## Tl₂HgMnBr₆ [P1̄, No. 2]
r²SCAN+U+rVV10 results
mean atomic volume: 30.6 A^3/atom

## Mg₄PdSn₂ [Cmmm, No. 65]
r2SCAN results
mean atomic volume: 21.7 A^3/atom

## Y₆Al₂O [Fm3̄m, No. 225]
PBEsol results
mean atomic volume: 23.4 A^3/atom

## Na₃SrCa₂AsSb₂ [Amm2, No. 38]
HSE06 results
mean atomic volume: 28.5 A^3/atom

## Cu₂Ge₂MoTe₅ [P2/c, No. 13]
r²SCAN+rVV10 results
mean atomic volume: 26.4 A^3/atom

## In₂GeTe₄ [P2₁, No. 4]
r²SCAN+rVV10 results
mean atomic volume: 32.6 A^3/atom

## Sc3CoIn2 [P4/mmm], +2.4% biaxial strain in the (110) plane
LDA results
mean atomic volume: 19.0 A^3/atom

## Na₂Pd₅AlI₂Cl₂ [I4/mmm, No. 139]
r²SCAN+rVV10 results
mean atomic volume: 22.0 A^3/atom

## BaAg₂AlSn [Imm2, No. 44]
r2SCAN results
mean atomic volume: 25.4 A^3/atom

## RbPuF₅ [C2/c, No. 15]
r2SCAN results
mean atomic volume: 24.1 A^3/atom

## SrPbCr₂O₈ [I4̄m2, No. 119]
LAK results
mean atomic volume: 15.8 A^3/atom

## Rb₂MnIr₃O₁₂ [R3̄m, No. 166]
r2SCAN results
mean atomic volume: 13.8 A^3/atom

## La2PNSe4 [P21]
r²SCAN+rVV10 results
mean atomic volume: 24.1 A^3/atom

## CsNiO₂ [P622, No. 177]
r²SCAN+U results
mean atomic volume: 19.8 A^3/atom

## CaCdF₄ [P4/mmm, No. 123], (1,1) superlattice
r2SCAN results
mean atomic volume: 13.2 A^3/atom

## Sc2MnNi [P4/mmm]
BEEF-vdW results
mean atomic volume: 16.6 A^3/atom